Calculations on Sr4Sc4In3Ga (space group I4mm) with HSE06 yield a unit cell volume of 761.2 Å³ and a number of formula units Z of 2.

With r2SCAN, we obtain for Cu2AgAu6 (space group C2/m) a unit cell volume (Z = 2) of 293.2 Å³.